First-principles data

tetragonal NaCu₄O₅ (No. 87) was studied in PBEsol, where its unit cell volume equals 190.2 Å³, its number of atoms in the cell equals 20 and its volume per atom equals 9.510 Å³.

Within r2SCAN, CrV3Se6 (P-1) is found to have a unit cell volume of 204.4 Å³, a number of formula units Z of 1 and a volume per atom of 20.44 Å³.

Within r2SCAN+rVV10, GaTaC2 (P63mc) is found to have a unit cell volume (Z = 2) of 106.2 Å³.

tetragonal WMoRu₂ (No. 139) was studied in PBEsol, where its unit cell volume equals 115.5 Å³, its number of formula units Z equals 2 and its volume per atom equals 14.44 Å³.

trigonal PbSi₅C₄Ge₂ (No. 156) was studied in GFN1-xTB (tight binding), where its unit cell volume (12 atoms) equals 195.8 Å³.

hexagonal HfMn₆Sn₆ (No. 191) was studied in PET-OMat-S (machine-learned potential), where its unit cell volume equals 227.9 Å³ and its number of atoms in the cell equals 13.

Within PBEsol, tetragonal Cs₂TlTaSe₄ (No. 121) is found to have a unit cell volume of 572.3 Å³ and a number of atoms in the cell of 16.

Within GFN1-xTB (tight binding), triclinic NiPtCu₁₂ (No. 2) is found to have a unit cell volume of 196.1 Å³, a number of atoms in the cell of 14 and a volume per atom of 14.01 Å³.

Within SevenNet-l3i5 (machine-learned potential), tetragonal LiSr₂LaTi₄O₁₂ (No. 139) is found to have a unit cell volume of 481.8 Å³, a number of formula units Z of 2 and a volume per atom of 12.04 Å³.

Within LAK, tetragonal LaRu₂P₂ (No. 139) is found to have a unit cell volume of 183.9 Å³, a number of atoms in the cell of 10 and a volume per atom of 18.39 Å³.

tetragonal HoFeGa₃ (No. 123) was studied in PBE, where its unit cell volume (15 atoms) equals 254.5 Å³.

Within PBEsol, orthorhombic Ta₂Pd (No. 69) is found to have a unit cell volume of 197.2 Å³ and a number of atoms in the cell of 12.